DFT results

the lithium lutetium zinc nitride LiLuZnN2 (space group P3m1, No. 156) was studied in r²SCAN, where its cell volume (Z = 1) equals 55.20 Å³.
V2PdN (space group R-3m) was studied in PET-OMat-S (machine-learned potential), where its cell volume (hexagonal axes, 12 atoms) equals 142.1 Å³.
Within MACE-MPA-0 (machine-learned potential), intermetallic HfPtZn4 (space group P6/mmm, No. 191) is found to have a cell volume of 93.19 Å³ and a number of formula units Z of 1.
the hafnium tantalum aluminum carbide Hf3Ta3Al2C4 (space group P3m1, No. 156) was studied in r²SCAN, where its cell volume equals 170.3 Å³ and its number of atoms in the cell equals 12.
the tantalum niobium carbide Ta2NbC3 (space group P-3m1, No. 164) was studied in PET-OMat-S (machine-learned potential), where its cell volume equals 67.80 Å³, its number of atoms in the cell equals 6 and its volume per atom equals 11.30 Å³.
Within r²SCAN, the yttrium cobalt germanide YCoGe2 (space group Cmcm, No. 63) is found to have a cell volume (16 atoms) of 280.2 Å³.
YNi2TaO6 (space group R3) was studied in CHGNet 0.3.0 (machine-learned potential), where its cell volume (hexagonal axes) equals 353.5 Å³ and its number of formula units Z equals 3.
Within HSE06, orthorhombic LaInO3 (space group Pnma) is found to have a cell volume of 279.9 Å³ and a number of atoms in the cell of 20.
Within r2SCAN+rVV10, ordered Hg0.125Zn0.875S (space group P3m1, No. 156) is found to have a cell volume (16 atoms) of 320.8 Å³.
Within PBEsol, VNi12Si3 (space group Im-3m) is found to have a cell volume (32 atoms) of 334.7 Å³.
Within r2SCAN+rVV10, As2Te5 (space group Fdd2, No. 43) is found to have a cell volume (56 atoms) of 2034 Å³ and a volume per atom of 36.32 Å³.
intermetallic ZrSc2Fe3Pt6 (space group C2/m, No. 12) was studied in HSE06, where its cell volume equals 376.2 Å³ and its number of formula units Z equals 2.
Within r²SCAN, In4AlP3Sb2 (space group Imm2) is found to have a cell volume of 561.9 Å³ and a number of formula units Z of 2.
Within WC, rutile (titanium(IV) oxide) is found to have a cell volume of 62.36 Å³ and a number of atoms in the cell of 6.
Within rVV10, tetragonal bismuth(III) oxybromide is found to have a cell volume of 130.4 Å³, a number of formula units Z of 2 and a volume per atom of 21.74 Å³.
Within r²SCAN, In3GaPSb3 (space group Cm) is found to have a cell volume (16 atoms) of 495.0 Å³.
Within r²SCAN, CaCo12B6 (space group R-3m) is found to have a cell volume (hexagonal axes) of 560.9 Å³, a number of atoms in the cell of 57 and a volume per atom of 9.840 Å³.
intermetallic BaLiCu2 (space group R3m, No. 160) was studied in PBEsol, where its cell volume (hexagonal axes, Z = 3) equals 264.8 Å³.
Within PBEsol, MgZn2Se2Te (space group Cm) is found to have a cell volume (12 atoms) of 306.3 Å³.
Within HISS, intermetallic Mg8Cu2AlZn (space group P422, No. 89) is found to have a cell volume of 232.6 Å³ and a number of atoms in the cell of 12.
W2C (tungsten hemicarbide) (space group I4/mcm, No. 140) was studied in r²SCAN, where its cell volume equals 143.0 Å³ and its number of atoms in the cell equals 12.
intermetallic TaNbPt (space group Fmmm, No. 69) was studied in SevenNet-l3i5 (machine-learned potential) (remark: doubtful: it relaxed to a cell whose proportions differ from the given one's by over 8%), where its cell volume (24 atoms) equals 435.6 Å³ and its volume per atom equals 18.15 Å³.
Within r2SCAN0, rhombohedral tetraboron carbide (space group R-3m, No. 166) is found to have a cell volume (hexagonal axes, Z = 9) of 328.1 Å³.
FeCo2Ga3 (space group P4/mmm) was studied in PBEsol, where its cell volume equals 68.87 Å³ and its number of formula units Z equals 1.